Calculated properties

compound & symmetry & case & theory & result & experimental value \\
\hline
Ta$_6$W$_5$Fe & #71 & - & r²SCAN & calculated band gap 0.0 eV & - \\
orthorhombic CrTi3CN & Amm2, no. 38 & in the Ti3MoCN lattice & HSE & density of states within about 0.2 eV of the Fermi level 0.286 states/eV per atom; spin polarisation near the Fermi level -30.02 %; largest spin moment on one atom 2.156 μB & - \\
LaPdP & #194 & - & r²SCAN & resistivity times mean free path along worst axis 113 ×10⁻¹⁶ Ω m² & - \\
Ca4AsI5 & C2/m & - & r2SCAN+rVV10 & formation energy -1.8 eV per atom & - \\
Ba$_3$GaN$_3$ & #176 & - & r²SCAN & static dielectric constant 19 & - \\
iron hemiboride & #70 & - & r2SCAN with spin–orbit coupling & spin magnetisation 1.99 T & Fe2B (I4/mcm): saturation magnetisation = 1.51 T (293 K) \\
Ra$_2$SmBiO$_6$ & #225 & - & r2SCAN shifted to the HSE06 gap & onset of direct absorption at 10 per μm 4.43 eV; direct absorption at 589 nm 0.00 per μm; efficiency of an ideal solar cell 0.5 μm thick by direct absorption 0.0 % & - \\
Sr$_3$Au$_8$Bi & #160 & - & r²SCAN & volume 23 Å³ per atom & - \\
ScInS$_3$ & #141 & - & an optimally tuned hybrid (PBE-based, with a spin-orbit correction) & calculated excess of the least direct gap over the band gap, by the optimally tuned hybrid 0.00 eV & - \\
monoclinic CaGe$_2$O$_5$ & - & - & r²SCAN & electron mass (at 10° from c) 0.35 m_e; electron mass (along b) 0.36 m_e; electron mass (at 10° from the normal to the bc plane) 0.39 m_e & - \\
PrAuBi$_2$ & #129 & - & r2SCAN+rVV10 & bulk modulus 69 GPa & - \\
ordered SrMg$_{0.5}$Zn$_{0.5}$ & - & (110)-oriented film, ~14 Å thick, indexed on the ordered crystal's axes, outermost Zn replaced by Cd & GGA-PBEsol & mean distance to the nearest neighbour 3.344 Å; height between the outermost atoms 11.21 Å; distance from a replaced site to the nearest atom of the rest of the film 3.282 Å & - \\